Calculated properties

At the r²SCAN level, BaMoO3(SeO3) (space group P21/c) shows a u$_{rms}$(Se) along a at 298 K of 0.081 Å, a b-axis RMS displacement of Se at 298 K of 0.084 Å, a square root of the c-axis mean-square displacement (MSD) of Se at 298 K of 0.099 Å, a u$_{rms}$(O) along a at 298 K of 0.119 Å, a b-axis RMS displacement of O at 298 K of 0.111 Å and a square root of the c-axis mean-square displacement (MSD) of O at 298 K of 0.118 Å.
According to r²SCAN, ZnBeSe$_2$ (space group Pna2$_1$, No. 33) has a u$_{rms}$(Se) along a at 298 K of 0.084 Å, a b-axis RMS displacement of Se at 298 K of 0.084 Å and a square root of the c-axis mean-square displacement (MSD) of Se at 298 K of 0.082 Å.
According to r²SCAN, NbAs (space group P$\bar{6}$m2, No. 187) has a square root of the c-axis mean-square displacement (MSD) of Nb at 298 K of 0.050 Å, an rms vibrational amplitude of niobium in a direction perpendicular to c at 298 K of 0.057 Å, a square root of the c-axis mean-square displacement (MSD) of As at 298 K of 0.057 Å and an rms vibrational amplitude of arsenic in a direction perpendicular to c at 298 K of 0.061 Å.
At the r²SCAN level, Sr$_2$SiO$_3$Cl$_2$ (space group I4/m, No. 87) shows a square root of the c-axis mean-square displacement (MSD) of Cl at 298 K of 0.186 Å and an rms vibrational amplitude of chlorine in a direction perpendicular to c at 298 K of 0.135 Å.
At the r2SCAN+rVV10 level, ordered Sr$_{0.5}$Ca$_{0.5}$S (space group P4/nmm, No. 129) shows a square root of the c-axis mean-square displacement (MSD) of Sr at 298 K of 0.090 Å, an rms vibrational amplitude of strontium in a direction perpendicular to c at 298 K of 0.083 Å, a square root of the c-axis mean-square displacement (MSD) of Ca at 298 K of 0.087 Å, an rms vibrational amplitude of calcium in a direction perpendicular to c at 298 K of 0.099 Å, a square root of the c-axis mean-square displacement (MSD) of S at 298 K of 0.089 Å and an rms vibrational amplitude of sulfur in a direction perpendicular to c at 298 K of 0.091 Å.
According to r²SCAN, 15R-ZnS has a square root of the c-axis mean-square displacement (MSD) of Zn at 298 K of 0.102 Å, an rms vibrational amplitude of zinc in a direction perpendicular to c at 298 K of 0.102 Å, a square root of the c-axis mean-square displacement (MSD) of S at 298 K of 0.089 Å and an rms vibrational amplitude of sulfur in a direction perpendicular to c at 298 K of 0.090 Å.
At the r²SCAN level, CuCrHfS$_4$ (space group Cm, No. 8) shows a u$_{rms}$(Cu) along a at 298 K of 0.083 Å, a b-axis RMS displacement of Cu at 298 K of 0.139 Å, a square root of the c-axis mean-square displacement (MSD) of Cu at 298 K of 0.134 Å, a u$_{rms}$(Cr) along a at 298 K of 0.078 Å, a b-axis RMS displacement of Cr at 298 K of 0.079 Å and a square root of the c-axis mean-square displacement (MSD) of Cr at 298 K of 0.081 Å.
According to r2SCAN+rVV10, Ba$_2$MgP$_2$ (space group Ibam, No. 72) has a u$_{rms}$(P) along a at 298 K of 0.122 Å, a b-axis RMS displacement of P at 298 K of 0.107 Å and a square root of the c-axis mean-square displacement (MSD) of P at 298 K of 0.103 Å.
According to r2SCAN+U+rVV10, CoZrBr6 (space group C2/c) has a u$_{rms}$(Br) along a at 298 K of 0.146 Å, a b-axis RMS displacement of Br at 298 K of 0.144 Å and a square root of the c-axis mean-square displacement (MSD) of Br at 298 K of 0.151 Å.
According to r2SCAN+U, o-LiMnO$_2$ has a u$_{rms}$(Li) along a at 298 K of 0.114 Å, a b-axis RMS displacement of Li at 298 K of 0.183 Å, a square root of the c-axis mean-square displacement (MSD) of Li at 298 K of 0.102 Å, a u$_{rms}$(Mn) along a at 298 K of 0.054 Å, a b-axis RMS displacement of Mn at 298 K of 0.076 Å and a square root of the c-axis mean-square displacement (MSD) of Mn at 298 K of 0.062 Å.
At the r²SCAN level, Ga$_2$Si$_2$O$_7$ (space group P2$_1$/c, No. 14) shows a u$_{rms}$(O) along a at 298 K of 0.085 Å, a b-axis RMS displacement of O at 298 K of 0.080 Å and a square root of the c-axis mean-square displacement (MSD) of O at 298 K of 0.081 Å.
According to r²SCAN, BaSrGe (space group Pnma, No. 62) has a u$_{rms}$(Ge) along a at 298 K of 0.127 Å, a b-axis RMS displacement of Ge at 298 K of 0.124 Å and a square root of the c-axis mean-square displacement (MSD) of Ge at 298 K of 0.122 Å.
According to r2SCAN+rVV10, Sr$_2$CuO$_2$Br$_2$ (space group I4/mmm, No. 139) has a square root of the c-axis mean-square displacement (MSD) of Br at 298 K of 0.111 Å and an rms vibrational amplitude of bromine in a direction perpendicular to c at 298 K of 0.099 Å.
At the r2SCAN+U level, Fe$_2$BP$_3$O$_{12}$ (space group P6$_3$/m, No. 176) shows a square root of the c-axis mean-square displacement (MSD) of O at 298 K of 0.105 Å and an rms vibrational amplitude of oxygen in a direction perpendicular to c at 298 K of 0.090 Å.
At the r2SCAN+U level, MnInCrO4 (space group Imma) shows a u$_{rms}$(Mn) along a at 298 K of 0.075 Å, a b-axis RMS displacement of Mn at 298 K of 0.080 Å, a square root of the c-axis mean-square displacement (MSD) of Mn at 298 K of 0.075 Å, a u$_{rms}$(In) along a at 298 K of 0.072 Å, a b-axis RMS displacement of In at 298 K of 0.062 Å and a square root of the c-axis mean-square displacement (MSD) of In at 298 K of 0.067 Å.
At the r²SCAN level, CaLuO(BO$_3$) (space group Pnma, No. 62) shows a u$_{rms}$(B) along a at 298 K of 0.072 Å, a b-axis RMS displacement of B at 298 K of 0.078 Å, a square root of the c-axis mean-square displacement (MSD) of B at 298 K of 0.075 Å, a u$_{rms}$(O) along a at 298 K of 0.079 Å, a b-axis RMS displacement of O at 298 K of 0.094 Å and a square root of the c-axis mean-square displacement (MSD) of O at 298 K of 0.090 Å.
At the r2SCAN+U level, MgCrF4 (space group C2/c) shows a u$_{rms}$(F) along a at 298 K of 0.102 Å, a b-axis RMS displacement of F at 298 K of 0.118 Å and a square root of the c-axis mean-square displacement (MSD) of F at 298 K of 0.102 Å.
At the r2SCAN+U level, LiCaNiF6 (space group P-31c) shows a square root of the c-axis mean-square displacement (MSD) of F at 298 K of 0.122 Å and an rms vibrational amplitude of fluorine in a direction perpendicular to c at 298 K of 0.113 Å.
At the r²SCAN level, HfCoAs (space group Pnma, No. 62) shows a u$_{rms}$(As) along a at 298 K of 0.060 Å, a b-axis RMS displacement of As at 298 K of 0.058 Å and a square root of the c-axis mean-square displacement (MSD) of As at 298 K of 0.066 Å.
At the r²SCAN level, La$_3$CuO$_2$S$_3$ (space group Pnma, No. 62) shows a u$_{rms}$(O) along a at 298 K of 0.082 Å, a b-axis RMS displacement of O at 298 K of 0.079 Å, a square root of the c-axis mean-square displacement (MSD) of O at 298 K of 0.089 Å, a u$_{rms}$(S) along a at 298 K of 0.084 Å, a b-axis RMS displacement of S at 298 K of 0.090 Å and a square root of the c-axis mean-square displacement (MSD) of S at 298 K of 0.091 Å.
According to r2SCAN+rVV10, InI (space group Cmcm, No. 63) has a u$_{rms}$(In) along a at 298 K of 0.225 Å, a b-axis RMS displacement of In at 298 K of 0.185 Å, a square root of the c-axis mean-square displacement (MSD) of In at 298 K of 0.201 Å, a u$_{rms}$(I) along a at 298 K of 0.154 Å, a b-axis RMS displacement of I at 298 K of 0.153 Å and a square root of the c-axis mean-square displacement (MSD) of I at 298 K of 0.159 Å.
At the r²SCAN level, BaSF (space group C2/m) shows a u$_{rms}$(Ba) along a at 298 K of 0.097 Å, a b-axis RMS displacement of Ba at 298 K of 0.098 Å, a square root of the c-axis mean-square displacement (MSD) of Ba at 298 K of 0.108 Å, a u$_{rms}$(S) along a at 298 K of 0.115 Å, a b-axis RMS displacement of S at 298 K of 0.127 Å and a square root of the c-axis mean-square displacement (MSD) of S at 298 K of 0.120 Å.
At the r²SCAN level, Ba$_7$CaIr$_2$O$_{12}$ (space group R32, No. 155) shows a square root of the c-axis mean-square displacement (MSD) of O at 298 K of 0.087 Å and an rms vibrational amplitude of oxygen in a direction perpendicular to c at 298 K of 0.094 Å.
According to r²SCAN, LiErGe (space group P$\bar{6}$2m, No. 189) has a square root of the c-axis mean-square displacement (MSD) of Li at 298 K of 0.105 Å, an rms vibrational amplitude of lithium in a direction perpendicular to c at 298 K of 0.111 Å, a square root of the c-axis mean-square displacement (MSD) of Er at 298 K of 0.079 Å, an rms vibrational amplitude of erbium in a direction perpendicular to c at 298 K of 0.083 Å, a square root of the c-axis mean-square displacement (MSD) of Ge at 298 K of 0.073 Å and an rms vibrational amplitude of germanium in a direction perpendicular to c at 298 K of 0.084 Å.
At the r2SCAN+U level, Y$_3$CrO$_6$ (space group R$\bar{3}$, No. 148) shows a square root of the c-axis mean-square displacement (MSD) of Y at 298 K of 0.067 Å, an rms vibrational amplitude of yttrium in a direction perpendicular to c at 298 K of 0.060 Å, a square root of the c-axis mean-square displacement (MSD) of Cr at 298 K of 0.061 Å, an rms vibrational amplitude of chromium in a direction perpendicular to c at 298 K of 0.057 Å, a square root of the c-axis mean-square displacement (MSD) of O at 298 K of 0.079 Å and an rms vibrational amplitude of oxygen in a direction perpendicular to c at 298 K of 0.072 Å.
At the r2SCAN+U level, K2CoO2 (space group P21/c) shows a u$_{rms}$(K) along a at 298 K of 0.141 Å, a b-axis RMS displacement of K at 298 K of 0.135 Å, a square root of the c-axis mean-square displacement (MSD) of K at 298 K of 0.142 Å, a u$_{rms}$(Co) along a at 298 K of 0.115 Å, a b-axis RMS displacement of Co at 298 K of 0.115 Å and a square root of the c-axis mean-square displacement (MSD) of Co at 298 K of 0.124 Å.
At the r2SCAN+U level, Br6Na2U (space group P-3m1, #164) shows a square root of the c-axis mean-square displacement (MSD) of Na at 298 K of 0.226 Å, an rms vibrational amplitude of sodium in a direction perpendicular to c at 298 K of 0.182 Å, a square root of the c-axis mean-square displacement (MSD) of U at 298 K of 0.141 Å, an rms vibrational amplitude of uranium in a direction perpendicular to c at 298 K of 0.135 Å, a square root of the c-axis mean-square displacement (MSD) of Br at 298 K of 0.188 Å and an rms vibrational amplitude of bromine in a direction perpendicular to c at 298 K of 0.183 Å.
According to r²SCAN, Li$_2$CoSnS$_4$ (space group Pc, No. 7) has a u$_{rms}$(Li) along a at 298 K of 0.148 Å, a b-axis RMS displacement of Li at 298 K of 0.146 Å, a square root of the c-axis mean-square displacement (MSD) of Li at 298 K of 0.146 Å, a u$_{rms}$(Co) along a at 298 K of 0.108 Å, a b-axis RMS displacement of Co at 298 K of 0.106 Å and a square root of the c-axis mean-square displacement (MSD) of Co at 298 K of 0.110 Å.
At the r2SCAN+rVV10 level, Mg2Na3Te6U (space group C2/m, #12) shows a u$_{rms}$(Na) along a at 298 K of 0.162 Å, a b-axis RMS displacement of Na at 298 K of 0.161 Å, a square root of the c-axis mean-square displacement (MSD) of Na at 298 K of 0.150 Å, a u$_{rms}$(Mg) along a at 298 K of 0.134 Å, a b-axis RMS displacement of Mg at 298 K of 0.132 Å and a square root of the c-axis mean-square displacement (MSD) of Mg at 298 K of 0.153 Å.
At the r2SCAN+U level, In$_2$CrF$_6$ (space group P$\bar{1}$, No. 2) shows a u$_{rms}$(F) along a at 298 K of 0.144 Å, a b-axis RMS displacement of F at 298 K of 0.141 Å and a square root of the c-axis mean-square displacement (MSD) of F at 298 K of 0.135 Å.
According to r2SCAN+rVV10, LaZnAsSe (space group R$\bar{3}$m, No. 166) has a square root of the c-axis mean-square displacement (MSD) of Se at 298 K of 0.114 Å and an rms vibrational amplitude of selenium in a direction perpendicular to c at 298 K of 0.110 Å.
At the r2SCAN+rVV10 level, C$_7$H$_7$NO$_6$Zn (space group C2/c, No. 15) shows a u$_{rms}$(N) along a at 298 K of 0.095 Å, a b-axis RMS displacement of N at 298 K of 0.084 Å, a square root of the c-axis mean-square displacement (MSD) of N at 298 K of 0.146 Å, a u$_{rms}$(H) along a at 298 K of 0.173 Å, a b-axis RMS displacement of H at 298 K of 0.146 Å and a square root of the c-axis mean-square displacement (MSD) of H at 298 K of 0.209 Å.